According to r²SCAN, Al4PtSc (No. 63) has a ⟨V_Bader⟩(Sc) of 12.4 Å3, a ⟨V_Bader⟩(Pt) of 35.6 Å3 and a ⟨V_Bader⟩(Al) of 14.1 Å3.
At the r²SCAN level, Ba2HfIrO6 (R-3m) shows a ρλ figure of merit along the worst transport axis of 108 ×10⁻¹⁶ Ω m² and a degree of spin polarization of the current of -100 %.
According to r2SCAN+rVV10, BiAgRb2 (No. 63) has a ⟨V_Bader⟩(Rb) of 32.1 Å3, a ⟨V_Bader⟩(Ag) of 35.9 Å3 and a ⟨V_Bader⟩(Bi) of 53.6 Å3.
At the r²SCAN level, Zn5K2P4 (No. 63) shows a distance to the convex hull of 0.0 meV atom⁻¹, a cohesive energy per atom of 2.51 eV/atom and a theoretical density of 4.10 g/cm³.
According to r2SCAN with the coupling to phonons, Al7Li (No. 123) has a r2SCAN electronic specific heat coefficient γ, including any spin-orbit correction of 9.18 mJ/(mol K²).
At the r²SCAN level, C3H5N9 (No. 2) (under biaxial strain of +2% in the (001) plane, other dimensions fixed) shows a directional harmonic mean hole mass ⟨1/m_h*⟩⁻¹ of 5.840 m_0.
According to r²SCAN, Sc2SiO5 (No. 141) (absolute temperature 300 K) has a κ_L,a of 12 W/(m K), a κ_L,b of 12 W/(m K) and a κ_L,c of 5.3 W/(m K). Measurements on Sc2SiO5 (monoclinic C2/c) find a thermal conductivity of 7.5 W/(m K) (single crystal, 303 K, undoped).
At the PBEsol level, Nb5Sr2O9 (No. 123) shows a ΔH_f of -2.64 eV/atom.
At the r²SCAN level, mu-Co6Ta7 shows a high-frequency edge of the phonon DOS of 324 1/cm, an average phonon frequency of 166 1/cm, a Debye temperature θ_D from the average phonon frequency of 318 K, a maximum phonon gap of 10 1/cm, a zero-point energy of 30.8 meV atom⁻¹ and a gravimetric heat capacity at constant volume (298 K) of 0.189 J g⁻¹ K⁻¹.
According to HSE06, a random alloy of SnSe1.939O0.061 (P-3m1) has a band gap to the lowest conduction state at the zone centre (Γ) of 1.78 eV.
At the r2SCAN with HSE06 band edges level, Pr_Cd in Cd7MgO8 (No. 156) (defect at 3d (0.5, 0.5, 0.99), synthesis conditions under which it forms most readily) (remark: further charges may be stable; Its formation energy is below zero at every Fermi level, so either the crystal takes up this defect in bulk, or a competing phase that would limit it isn't listed) shows a formation energy in the +1 charge state with the Fermi level at the valence band maximum of -2.01 eV.
At the r²SCAN level, Ni4Zr2ScSi4 (No. 71) shows a Si 3p orbital occupancy per atom of 3.1 and a mean energy of the filled silicon 3p states measured from the Fermi level of -3.59 eV.
At the LDA level, SbI3Br2Cl6 (No. 2) (at a pressure of 6 GPa) shows a lowest ω_opt(Γ) (< 0 if imaginary) of 62.75 1/cm.
At the r²SCAN level, Zr2RhAl3 (R-3m) shows an average Zr Bader charge of 1.21 e, an average Rh Bader charge of -3.23 e and an average Al Bader charge of 0.27 e.
According to r2SCAN with HSE06 band edges, interstitial O in BaTi2O5 (Pnma) has a ZPL for capture of a valence-band hole (initial charge state -2) of 2.69 eV, a Franck–Condon relaxation energy on hole trapping by the -2 charge state of 1.33 eV, a mean phonon energy ħω for hole capture at q = -2 of 51 meV, a Huang–Rhys factor (lower bound) for hole capture in the -2 charge state of 26.2, a ΔE_b (classical, nonradiative hole capture, q = -2) of 0.35 eV and an E_em (radiative h⁺ capture, initial charge -2) of 1.36 eV.
At the r²SCAN level, V2O5 (No. 55) shows an α_e of 2.89, a conduction-band polaron binding energy of 191 meV, an electron effective mass including polaronic renormalisation of 2.2 m_0 and an average energy of the polar longitudinal-optic modes of 66 meV.
According to r²SCAN, Sc8P3OS3 (No. 166) has an average Sc Bader charge of 1.57 e, an average P Bader charge of -2.03 e, an average O Bader charge of -1.55 e and an average S Bader charge of -1.65 e.
According to r²SCAN, the (11-20) surface of Sr2PdAl (R3m) (4.4 Å film) has a γ_surf of 0.61 J/m^2.
At the r²SCAN level, Ru2MnLa2 (No. 71) shows a first-neighbor distance r(Mn–Ru) of 2.59 Å and a first-neighbor distance r(La–Ru) of 3.01 Å.
At the r2SCAN+rVV10 level, TeO3 (C2/m) (at 300 K) shows a phonon frequency at 50% of cumulative κ_lat (grain size 100 nm) of 97 1/cm and a phonon frequency at 90% of cumulative κ_lat (grain size 100 nm) of 282 1/cm.
According to r2SCAN+rVV10 shifted to the HSE06 gap, C10H14BrN3O2 (Cc) has a 589 nm refractive index for polarization 38° off the c-axis of 1.57, a real part of the refractive index for E ∥ b at 589 nm of 1.88 and a RI at 589 nm (vibration direction 19° from a) of 2.13.
According to PBEsol, NiCo3Ti4 (No. 38) has a D(E) averaged from about 0.4 eV below to about 0.4 eV above E_F of 0.883 states/eV per atom, a VRH shear modulus G of 50.95 GPa, a Young's modulus (Voigt–Reuss–Hill average) of 139.9 GPa, a Γ-point frequency of the computational cell's topmost phonon branch of 305.8 1/cm, a Poisson's ratio (Voigt–Reuss–Hill average) of 0.373 and a longitudinal sound velocity v_l (polycrystalline) of 6.060 km s⁻¹.
At the r²SCAN level, a (001)-oriented surface of MgCu2SiSe2S2 (No. 42) (terminated by half a layer of Cu over 2 S, from the bulk band edges) shows a surface electron affinity of 3.20 eV.
At the rev-vdW-DF2 level, 1T-TiSe2 shows a G_iso of 26.3 GPa, a Young's modulus of a randomly oriented polycrystal of 64.4 GPa, a ν (polycrystalline) of 0.223, a C11 of 113 GPa, a C12 of 25.2 GPa and a C13 of 16.5 GPa. In the lab, it shows a C11 of 120 GPa (trigonal, single crystal, inelastic neutron scattering) and a C12 of 42 GPa (trigonal, single crystal, inelastic neutron scattering).
At the r²SCAN level, a (001)-oriented surface of triclinic TaBiO4 (terminated by O over Bi, O, O, Ta and O) shows a computed forbidden gap width at the crystal surface of 3.39 eV.
According to LDA (VWN), PtTa7 (No. 139) (-0.5% axial strain in the [100] direction) has a D(E) averaged from about 0.2 eV below to about 0.2 eV above E_F of 0.699 states/eV per atom.
According to r²SCAN, Ga3InCu4La2 (No. 115) has a volume-normalized absorption cross section of a small nanosphere in water (400–700 nm) of 23 μm²/μm³ and a volume-normalized absorption cross section of a small nanosphere in water (700–1350 nm) of 5.8 μm²/μm³.
According to r2SCAN+rVV10, In2Ag2GeS6 (No. 9) has a lattice contribution to the thermal conductivity at 300 K, maximized over direction (Boltzmann equation, r2SCAN functional) of 0.79 W/(m K).
At the r²SCAN level, Ni2AuAl (Pmmn) shows a L* of 78, an a* of 1, a CIE 1976 b* coordinate of 5 and a C*_ab of 5.
According to r2SCAN+rVV10 with HSE06 band edges, Sm on Ga's site in GaAl2Sb3 (Cc) has a non-4f unpaired-electron count for net charge 0 of 0.00 and a non-4f unpaired-electron count for net charge -1 of 1.
At the r2SCAN+rVV10 level, the (211) surface of BaAl2Te4 (Fddd) shows a γ_surf of 0.44 J/m^2.
According to PBEsol, half-Heusler RhHfAs (No. 216) has a lowest ω_opt(Γ) (< 0 if imaginary) of 179.0 1/cm.